DFT results

Ti<sub>Ta</sub> in C<sub>4</sub>MoTaZr<sub>2</sub> in P1 (1 in 4) was studied in BLYP (remark: doubtful: it includes the strain energy of another functional's geometry), where its substitution energy equals -0.56 eV.
Within r²SCAN, Cu substituting for Fe in FeCo2Ga in Fm-3m (1 in 8) is found to have a substitution energy of 1.33 eV.
P<sub>N</sub> (next to 3 Ta and 3 Ti) in N<sub>5</sub>TaTi<sub>2</sub>W<sub>2</sub> in P3m1 (1 in 20) was studied in GGA-PBEsol, where its substitution energy equals 3.41 eV.
Nb substituting for Si in FeSi2 in P4/mmm (1 in 16) was studied in MACE-MPA-0 (machine-learned potential), where its substitution energy equals 0.88 eV.
Within rev-vdW-DF2, Si<sub>Al</sub> in Cu2Sb-type AlGeMn in P4/nmm (1 in 8) (remark: doubtful: it includes the strain energy of another functional's geometry) is found to have a substitution energy of 0.76 eV.
Within HSE, Br<sub>O</sub> (2-fold site) in BaO<sub>9</sub>Si<sub>4</sub> in P-6c2 (1 in 18) (remark: doubtful: two programs disagree under PBEsol) is found to have a substitution energy of 7.40 eV.
S substituting for As (next to 2 B) in In2GaBAs4 in Pmm2 (1 in 16) was studied in PBEsol+D3(BJ) (remark: doubtful: it includes the strain energy of another functional's geometry), where its substitution energy equals -0.84 eV.
Within GGA-PBEsol, Sn<sub>Mg</sub> in Mg<sub>2</sub>Rh<sub>3</sub>W in P4/mmm (1 in 8) is found to have a substitution energy of -0.88 eV.
Within GGA-PBEsol, Te<sub>As</sub> in AsCdGePSn in P1 (1 in 7) is found to have a substitution energy of 0.15 eV.
B<sub>Ga</sub> (site 2 of 2) in CaGa<sub>4</sub>O<sub>7</sub> in C2/c (1 in 16) was studied in GGA-PBEsol, where its substitution energy equals -0.78 eV.
Li substituting for Ga in LaRu2Ga2B in P4/mmm (1 in 8) was studied in r2SCAN+SOC (remark: doubtful: it includes the strain energy of another functional's geometry), where its substitution energy equals 1.38 eV.
Al<sub>Sn</sub> in La<sub>6</sub>NOSn<sub>2</sub> in Fm-3m (1 in 8) was studied in HSE (remark: doubtful), where its substitution energy equals 1.14 eV.
Hg<sub>Ga</sub> (4-fold site) in Ga<sub>3</sub>La<sub>2</sub>Pd<sub>4</sub>Si in C222 (1 in 9) was studied in SCAN+rVV10 (remark: doubtful: it includes the strain energy of another functional's geometry), where its substitution energy equals 1.15 eV.
Within SCAN+rVV10, P<sub>B</sub> in AlB<sub>2</sub>Rh<sub>5</sub>Sc<sub>2</sub> in P4/mbm (1 in 8) (remark: doubtful: it includes the strain energy of another functional's geometry) is found to have a substitution energy of -0.14 eV.
N substituting for O (site 2 of 8) in Hf3ZrO8 in Pm (1 in 16) was studied in BEEF-vdW (remark: doubtful: it includes the strain energy of another functional's geometry), where its substitution energy equals 5.10 eV.
Bi<sub>Sb</sub> in AgAu<sub>7</sub>In<sub>2</sub>Sb<sub>2</sub> in C2/m (1 in 4) was studied in GGA-PBEsol, where its substitution energy equals 0.15 eV.
Ag substituting for Cu in V2PdCu in P4/mmm (1 in 8) was studied in r²SCAN, where its substitution energy equals 0.92 eV.
Within LDA, Ge<sub>Al</sub> in Al<sub>2</sub>CaCu<sub>2</sub> in I4/mmm (1 in 10) (remark: doubtful: it includes the strain energy of another functional's geometry) is found to have a substitution energy of -0.10 eV.
Hg<sub>Al</sub> (site 1 of 2) in D022 Al<sub>3</sub>Ti (1 in 27) was studied in mBEEF (remark: doubtful: it includes the strain energy of another functional's geometry), where its substitution energy equals 1.08 eV.
Co<sub>V</sub> in Cr3Si-type PtV<sub>3</sub> (1 in 24) was studied in SevenNet-l3i5 (machine-learned potential), where its substitution energy equals 0.13 eV.
Se substituting for Ge in chalcopyrite CdGeP2 in I-42d (1 in 8) was studied in HSE, where its substitution energy equals 2.86 eV.
Within LDA, Co<sub>Sc</sub> (site 2 of 2) in S<sub>3</sub>Sc<sub>2</sub> in Fddd (1 in 16) (remark: doubtful: it includes the strain energy of another functional's geometry) is found to have a substitution energy of 5.69 eV.
Within BEEF-vdW, Na substituting for Sc in rock-salt ScSe in Fm-3m (1 in 16) is found to have a substitution energy of -0.26 eV.
Within r²SCAN, P<sub>Si</sub> (next to 3 Ge and 1 Si) in GeSi in Cm (1 in 18) is found to have a substitution energy of 0.47 eV.
Within GGA-PBEsol, Ni substituting for Au (4-fold site) in BaAu2GaSi in Cmme (1 in 12) is found to have a substitution energy of 0.30 eV.
Zr<sub>V</sub> in 211 MAX phase AlCV<sub>2</sub> (1 in 16) was studied in HSE, where its substitution energy equals 0.65 eV.
Within r2SCAN+rVV10, Br<sub>I</sub> (next to 3 Cs, 1 In and 2 Rb) in Cs<sub>2</sub>I<sub>4</sub>InRb in P2/m (1 in 16) (remark: doubtful: it includes the strain energy of another functional's geometry) is found to have a substitution energy of -0.38 eV.
Within AM05, Pb<sub>Mg</sub> in cubic Mg<sub>2</sub>Si (1 in 16) (remark: doubtful: it includes the strain energy of another functional's geometry) is found to have a substitution energy of 1.11 eV.
Ag<sub>In</sub> in Ge<sub>2</sub>InYb<sub>2</sub> in P4/mbm (1 in 6) was studied in r²SCAN, where its substitution energy equals 0.36 eV.
Ga<sub>Pd</sub> in Cs<sub>2</sub>PdTe<sub>2</sub> in Pbam (1 in 8) was studied in r²SCAN, where its substitution energy equals 1.32 eV.
Au<sub>Hg</sub> in AgCuHgSe<sub>4</sub>Si in I-4 (1 in 4) was studied in GGA-PBEsol, where its substitution energy equals 0.77 eV.
N<sub>O</sub> in Ba<sub>2</sub>FeHfO<sub>6</sub> in Fm-3m (1 in 18) was studied in HSE (remark: doubtful: it includes the strain energy of another functional's geometry), where its substitution energy equals 4.49 eV.